Computed values

compound  symmetry  system  functional  result
Er(SeO<sub>3</sub>)F  P2<sub>1</sub>/c  T = 600 K  DFT-r2SCAN  wavenumber below which modes carry 50% of the heat in a polycrystal with 100 nm grains 55 1/cm; wavenumber below which modes carry 90% of the heat in a polycrystal with 100 nm grains 324 1/cm
GaAlTe2  P-6m2  at 300 K  r2SCAN+rVV10  wavenumber below which modes carry 50% of the heat in a polycrystal with 100 nm grains 60 1/cm; wavenumber below which modes carry 90% of the heat in a polycrystal with 100 nm grains 89 1/cm
Na<sub>2</sub>VOF<sub>4</sub>  C2/c  T = 300 K  r2SCAN+U  wavenumber below which modes carry 50% of the heat in a polycrystal with 100 nm grains 49 1/cm; wavenumber below which modes carry 90% of the heat in a polycrystal with 100 nm grains 227 1/cm
wurtz-stannite Ag<sub>2</sub>CdSnS<sub>4</sub>  -  T = 300 K  r2SCAN+rVV10  wavenumber below which modes carry 50% of the heat in a polycrystal with 100 nm grains 37 1/cm; wavenumber below which modes carry 90% of the heat in a polycrystal with 100 nm grains 114 1/cm
CsNaTiO<sub>3</sub>  Cmcm  T = 600 K  DFT-r2SCAN  wavenumber below which modes carry 50% of the heat in a polycrystal with 100 nm grains 104 1/cm; wavenumber below which modes carry 90% of the heat in a polycrystal with 100 nm grains 497 1/cm
KNpN<sub>2</sub>  C2/m  T = 300 K  DFT-r2SCAN  wavenumber below which modes carry 50% of the heat in a polycrystal with 100 nm grains 88 1/cm; wavenumber below which modes carry 90% of the heat in a polycrystal with 100 nm grains 283 1/cm
cubic spinel ZnIn<sub>2</sub>O<sub>4</sub>  -  T = 600 K  DFT-r2SCAN  wavenumber below which modes carry 50% of the heat in a polycrystal with 100 nm grains 75 1/cm; wavenumber below which modes carry 90% of the heat in a polycrystal with 100 nm grains 181 1/cm
MgSiS3  P21/m  at 300 K  r2SCAN+rVV10  wavenumber below which modes carry 50% of the heat in a polycrystal with 100 nm grains 82 1/cm; wavenumber below which modes carry 90% of the heat in a polycrystal with 100 nm grains 263 1/cm
Na<sub>2</sub>SnO<sub>3</sub>  C2/c  T = 600 K  DFT-r2SCAN  wavenumber below which modes carry 50% of the heat in a polycrystal with 100 nm grains 83 1/cm; wavenumber below which modes carry 90% of the heat in a polycrystal with 100 nm grains 237 1/cm
Ni3Se4O10Cl2  C2/m  at 300 K  r2SCAN+U  wavenumber below which modes carry 50% of the heat in a polycrystal with 100 nm grains 49 1/cm
Ca<sub>3</sub>Al<sub>2</sub>N<sub>4</sub>  Pnna  T = 600 K  DFT-r2SCAN  wavenumber below which modes carry 50% of the heat in a polycrystal with 100 nm grains 105 1/cm; wavenumber below which modes carry 90% of the heat in a polycrystal with 100 nm grains 488 1/cm
MgFeScO4  Imma  at 600 K  r2SCAN+U  wavenumber below which modes carry 50% of the heat in a polycrystal with 100 nm grains 116 1/cm; wavenumber below which modes carry 90% of the heat in a polycrystal with 100 nm grains 287 1/cm
Ba<sub>3</sub>SeS<sub>2</sub>  Immm  T = 300 K  r2SCAN+rVV10  wavenumber below which modes carry 50% of the heat in a polycrystal with 100 nm grains 58 1/cm; wavenumber below which modes carry 90% of the heat in a polycrystal with 100 nm grains 102 1/cm
8H-BaMnO<sub>3</sub>  -  T = 600 K  r2SCAN+U  wavenumber below which modes carry 50% of the heat in a polycrystal with 100 nm grains 84 1/cm; wavenumber below which modes carry 90% of the heat in a polycrystal with 100 nm grains 375 1/cm
ScO<sub>2</sub>  C2/m  T = 600 K  DFT-r2SCAN  wavenumber below which modes carry 50% of the heat in a polycrystal with 100 nm grains 174 1/cm; wavenumber below which modes carry 90% of the heat in a polycrystal with 100 nm grains 348 1/cm
Li<sub>2</sub>CuP<sub>2</sub>O<sub>7</sub>  C2/c  T = 300 K  DFT-r2SCAN  wavenumber below which modes carry 50% of the heat in a polycrystal with 100 nm grains 65 1/cm
Ba<sub>3</sub>LaInS<sub>6</sub>  R-3c  T = 600 K  r2SCAN+rVV10  wavenumber below which modes carry 50% of the heat in a polycrystal with 100 nm grains 45 1/cm; wavenumber below which modes carry 90% of the heat in a polycrystal with 100 nm grains 138 1/cm
Ba<sub>2</sub>Pd(PO<sub>4</sub>)<sub>2</sub>  C2/m  T = 600 K  DFT-r2SCAN  wavenumber below which modes carry 50% of the heat in a polycrystal with 100 nm grains 53 1/cm; wavenumber below which modes carry 90% of the heat in a polycrystal with 100 nm grains 314 1/cm
Cs<sub>2</sub>NaInF<sub>6</sub>  Fm-3m  T = 300 K  DFT-r2SCAN  wavenumber below which modes carry 50% of the heat in a polycrystal with 100 nm grains 43 1/cm; wavenumber below which modes carry 90% of the heat in a polycrystal with 100 nm grains 122 1/cm
GeAsP  P21  at 300 K  r2SCAN+rVV10  wavenumber below which modes carry 50% of the heat in a polycrystal with 100 nm grains 59 1/cm; wavenumber below which modes carry 90% of the heat in a polycrystal with 100 nm grains 124 1/cm
SmMnSbO  P4/nmm  at 600 K  DFT-r2SCAN  wavenumber below which modes carry 50% of the heat in a polycrystal with 100 nm grains 71 1/cm; wavenumber below which modes carry 90% of the heat in a polycrystal with 100 nm grains 356 1/cm
BaGdCuSe<sub>3</sub>  Cmcm  T = 600 K  r2SCAN+rVV10  wavenumber below which modes carry 50% of the heat in a polycrystal with 100 nm grains 44 1/cm; wavenumber below which modes carry 90% of the heat in a polycrystal with 100 nm grains 112 1/cm
Ca<sub>2</sub>Ag<sub>3</sub>RuO<sub>6</sub>  C2/m  T = 600 K  DFT-r2SCAN  wavenumber below which modes carry 50% of the heat in a polycrystal with 100 nm grains 124 1/cm; wavenumber below which modes carry 90% of the heat in a polycrystal with 100 nm grains 253 1/cm
Gd4Zr3O12  P-1  at 600 K  DFT-r2SCAN  wavenumber below which modes carry 50% of the heat in a polycrystal with 100 nm grains 52 1/cm; wavenumber below which modes carry 90% of the heat in a polycrystal with 100 nm grains 217 1/cm
MgPdO<sub>3</sub>  R3c  T = 600 K  DFT-r2SCAN  wavenumber below which modes carry 50% of the heat in a polycrystal with 100 nm grains 127 1/cm; wavenumber below which modes carry 90% of the heat in a polycrystal with 100 nm grains 280 1/cm
double perovskite Ba<sub>2</sub>NiMoO<sub>6</sub>  -  T = 600 K  r2SCAN+U  wavenumber below which modes carry 50% of the heat in a polycrystal with 100 nm grains 86 1/cm; wavenumber below which modes carry 90% of the heat in a polycrystal with 100 nm grains 305 1/cm
Mg2ZnSeS2  Cmc21  at 300 K  DFT-r2SCAN  wavenumber below which modes carry 50% of the heat in a polycrystal with 100 nm grains 69 1/cm; wavenumber below which modes carry 90% of the heat in a polycrystal with 100 nm grains 166 1/cm
Ga<sub>2</sub>Al<sub>4</sub>O<sub>9</sub>  P-3c1  T = 300 K  DFT-r2SCAN  wavenumber below which modes carry 50% of the heat in a polycrystal with 100 nm grains 122 1/cm; wavenumber below which modes carry 90% of the heat in a polycrystal with 100 nm grains 334 1/cm
AgGa5Se8  P-42m  at 600 K  r2SCAN+rVV10  wavenumber below which modes carry 50% of the heat in a polycrystal with 100 nm grains 51 1/cm; wavenumber below which modes carry 90% of the heat in a polycrystal with 100 nm grains 94 1/cm
NaBa<sub>3</sub>TaS<sub>6</sub>  R-3c  T = 300 K  r2SCAN+rVV10  wavenumber below which modes carry 50% of the heat in a polycrystal with 100 nm grains 44 1/cm; wavenumber below which modes carry 90% of the heat in a polycrystal with 100 nm grains 109 1/cm
SrMg<sub>2</sub>CrN<sub>4</sub>  Pmn2<sub>1</sub>  T = 600 K  DFT-r2SCAN  wavenumber below which modes carry 50% of the heat in a polycrystal with 100 nm grains 71 1/cm; wavenumber below which modes carry 90% of the heat in a polycrystal with 100 nm grains 273 1/cm
CuMo<sub>2</sub>SbO<sub>8</sub>  C2/c  T = 300 K  DFT-r2SCAN  wavenumber below which modes carry 50% of the heat in a polycrystal with 100 nm grains 71 1/cm; wavenumber below which modes carry 90% of the heat in a polycrystal with 100 nm grains 517 1/cm